DFT results

According to HSE06, Ba3W2O9 (R-3c) has a unit-cell volume (hexagonal axes) of 1259 Å³, a number of formula units Z of 6 and a volume per atom of 14.99 Å³. At the PBEsol level, CdRu2P (Cmcm) shows a unit-cell volume of 239.2 Å³, a number of formula units Z of 4 and a volume per atom of 14.95 Å³. According to HSE06, KYSe2 (P-3m1) has a volume of the conventional unit cell (4 atoms) of 118.0 Å³. At the PBE+D3 level, Sb2SeSI2 (Pmc21) shows a unit-cell volume (12 atoms) of 390.3 Å³ and a volume per atom of 32.52 Å³.